RuTaO4 (I41md) by HSE06 => unit-cell volume (24 atoms) 268.5 Å³
Li3In3Ga2Nb4O8 (P3) by r2SCAN => unit-cell volume 1052 Å³, number of formula units Z 4, volume per atom 13.15 Å³
Pb2ZrTiO6 (Pmm2) by MACE-MPA-0 (machine-learned potential) => unit-cell volume (10 atoms) 147.3 Å³, volume per atom 14.73 Å³
Au3Ti8N6 (P63/mmc) by r2SCAN => unit-cell volume (34 atoms) 399.8 Å³
Ti4NbS5Se5 (P3m1) by r2SCAN+rVV10 => unit-cell volume 309.8 Å³, number of atoms in the cell 15, volume per atom 20.65 Å³
Cr6B (Pmmm) by r2SCAN => unit-cell volume (28 atoms) 327.6 Å³
WMoN2 (Pmc21) by SevenNet-l3i5 (machine-learned potential) => unit-cell volume 82.86 Å³, number of formula units Z 2, volume per atom 10.36 Å³
CsCdInTe3 (C2/c) by PBEsol => unit-cell volume 3804 Å³, number of atoms in the cell 96
KAgTe (P4/nmm) by PBE => unit-cell volume 188.9 Å³, number of formula units Z 2
ThZrSe6 (Pm) by HSE06+D3 => unit-cell volume 200.1 Å³, number of atoms in the cell 8, volume per atom 25.01 Å³
Y2BiTe (R-3m) by PBEsol => unit-cell volume (hexagonal axes, Z = 3) 351.1 Å³, volume per atom 29.26 Å³
Th3S2 (I4/mmm) by PBE => unit-cell volume 264.0 Å³, number of formula units Z 2